F₅NiSr in #131 by r2SCAN+U -> conventional cell volume 219.4 Å³, number of formula units Z 2
O₆Sc₃Y in #206 by DFT-r2SCAN -> unit cell volume 1010 Å³, number of atoms in the cell 80
Ag₂AlGaO₄ in #166 by r2SCAN+D3(BJ)-ATM -> unit cell volume (hexagonal axes) 273.7 Å³, number of atoms in the cell 24
Ag₂FeO₈RbV₂ in #147 by r2SCAN+U -> volume of the unit cell (14 atoms) 192.1 Å³, volume per atom 13.72 Å³
C₁₂H₈N₂Te₄ in #2 by rVV10 -> cell volume V (26 atoms) 341.6 Å³
CdFe₉Zn₂ in #65 by PET-OMat-S (machine-learned potential) -> unit cell volume 276.1 Å³, number of formula units Z 2
Sb in Pm-3m by r2SCAN+D4 -> unit cell volume (1 atom) 28.99 Å³
F₂Ge₃O₅ in #71 by r2SCAN+rVV10 -> unit-cell volume (40 atoms) 406.0 Å³
Ga₆HfTi₅ in #71 by DFT-PBEsol -> unit cell volume (Z = 2) 373.4 Å³
Pt₃V in #194 by DFT-HSE06 -> unit-cell volume (8 atoms) 117.5 Å³
ScAlO3 in R3c by SevenNet-l3i5 (machine-learned potential) -> cell volume V (hexagonal axes, Z = 6) 301.5 Å³
PtSr₂ in #225 by DFT-PBEsol -> volume of the conventional unit cell (12 atoms) 383.4 Å³